Computed values

Task: estimate the r²SCAN result for ThNi₂H₂ [P6/mmm].
Answer: Drude plasma frequency 5.3 eV, RMS Fermi speed 0.53 ×10⁶ m/s, N_↑(EF) + N_↓(EF) 0.44 per eV per atom, electron–phonon coupling constant λ 0.52, transport electron-phonon coupling constant 0.52 and phonon energy at which the cumulative transport electron-phonon coupling reaches half its total 13 meV

Q: What does HSE give for Cs₃ClBr₂(101̄0) surface [P3̄m1] (film thickness 4.3 Å)?
A: The computed direct band gap is 4.354 eV.

Q: What does r²SCAN+rVV10 give for La₂In₃Bi₃ [Pmmm]?
A: The ε2^inter(0.5 eV) is 111, the ε2^inter(0.75 eV) is 79, the ε2^inter(1 eV) is 51, the ε2^inter(1.25 eV) is 36, the ε2^inter(1.5 eV) is 23 and the ε2^inter(2 eV) is 17.

Q: What does r²SCAN+rVV10 give for Hf₂TiTe₆ [C2/m]?
A: The density of states at the Fermi energy including spin-orbit interaction is 0.31 per eV per atom.

Q: What does r²SCAN+DMFT at 600 K with a fixed double counting give for W₃MnCo₄B₄ [Pm] (double counting: fixed, bands: r2scan, kelvin: 600)?
A: The magnetic-ion share of the DMFT DOS at the gap edge where that share is smaller (0 if gapless or if a wide band sets the gap) is 0.00 %.

Q: What does r²SCAN give for RaTcH₉ [P6₃/mmc]?
A: The computed Eg (direct) is 4.14 eV and the computed SOC-corrected band gap is 4.06 eV.

Q: What does r²SCAN give for LiVMoO6 [Cm]?
A: The computed bandgap is 3.08 eV.

Task: estimate the r²SCAN+rVV10 result for K4Ce3BiSe8 [R-3m].
Answer: electric field gradient (EFG) Vzz at bismuth nuclei -6.37 ×10²¹ V/m², Bi-site field-gradient asymmetry parameter 0.00, Bi quadrupolar coupling magnitude 65.0 MHz and highest nuclear quadrupole resonance frequency of bismuth 10.8 MHz

Q: What does r²SCAN give for Y₂NbMnSi₂ [P4̄m2]?
A: The ε′(633 nm) is 8.2 and the imaginary part of the dielectric function at 633 nm is 16.

Task: estimate the TM result for TeSe₂ [R3̄m] (biaxial ε∥ = +2%, (0001) plane).
Answer: computed bandgap 0.00 eV

Task: estimate the r²SCAN result for Pt₈Cu₂Sb [C2/m].
Answer: Pt–Cu nearest-neighbor distance 2.60 Å and Pt–Sb nearest-neighbor distance 2.73 Å

Q: What does HISS give for Hf₂Mn₃Ga [R3̄m]?
A: The lowest q = 0 optical phonon frequency ν_opt (minus sign if imaginary) is 112.1 cm-1.

Q: What does r²SCAN+rVV10 give for CsRhUS₃ [Cmcm]?
A: The mean Cs Bader volume is 34.0 Å3, the mean Rh Bader volume is 18.3 Å3, the mean U Bader volume is 18.2 Å3 and the mean S Bader volume is 26.1 Å3.

Task: estimate the r²SCAN result for Ag₂Zr(BO₃)₂ [C2/m].
Answer: energy above the convex hull 50 meV atom⁻¹, cohesive energy 5.91 eV atom⁻¹ and ρ 5.42 g/cc

Task: estimate the r²SCAN result for Ta4N5 [I4/m].
Answer: modulus of rigidity 182 GPa and elastic modulus (E) 458 GPa

Task: estimate the r²SCAN result for LiCu₂Si(111) surface [Fm3̄m].
Answer: vacuum work function 3.20 eV

Q: What does HSE give for melt-quenched amorphous Ge₀.₃₈As₀.₀₅Se₀.₄₉S₀.₀₈ (remark: a learned potential made the glass)?
A: The computed bandgap energy with band tails omitted is 1.987 eV.

Task: estimate the r²SCAN result for Cu₃Ga₄Se₈ [P4̄].
Answer: D(EF) 0.46 per eV per atom

Q: What does r²SCAN give for Ir₄CuB₃ [Pmmm]?
A: The CIELAB lightness is 73, the CIE 1976 a* coordinate is 2, the CIELAB b* is -1 and the CIELAB chroma C* is 3.

Task: estimate the r²SCAN+rVV10 with HSE06 band edges result for an O_F center in BaSb₂F₁₂ [P1̄] (crystallographic site 2i, (x, y, z) = (0.13, 0.46, 0.85)) (remark: further charges may be stable).
Answer: number of unpaired electrons (q = +3) 0.00, number of unpaired electrons (q = +2) 1, number of unpaired electrons (q = +1) 0.00, number of unpaired electrons (q = 0) 1 and number of unpaired electrons (q = -1) 0.00

Q: What does PBE0 give for the (V_N–Mg_B) defect complex in hexagonal BN (remark: at or just beyond a band edge in HSE06)?
A: The (+1/+2) double donor level above the valence band is 0.33 eV and the (+1/+2) double donor level below the conduction band is 5.97 eV.

Q: What does r²SCAN+U give for gamma-MnO₂ [C2/m]?
A: The pressure derivative of the band gap is 7.0 meV/GPa, the computed band gap volume deformation potential is -1.19 eV, the computed volume deformation potential of the minimum direct band gap is -1.83 eV, the logarithmic volume derivative of the magnetic moment is 0.46 and the incompressibility K is 172 GPa.
When MnO2 (phase not stated) is measured, the bulk modulus is 340 GPa (polycrystal, adiabatic, Birch-Murnaghan fit, initial density 4.31 g/cm3, shock-wave Hugoniot).

Q: What does r²SCAN give for YbCuAl₂ [R3̄m]?
A: The mean Yb Bader volume is 16.7 Å3, the mean Cu Bader volume is 21.5 Å3 and the mean Al Bader volume is 16.4 Å3.

Task: estimate the r²SCAN + spin-orbit coupling result for CB electrons in BaTi₂O₅ [C2/m].
Answer: peak relaxation-time-normalized power factor at 300 K 4.8 ×10¹⁰ W/(m K² s), peak relaxation-time-normalized power factor at 600 K 13 ×10¹⁰ W/(m K² s) and peak relaxation-time-normalized power factor at 900 K 20 ×10¹⁰ W/(m K² s)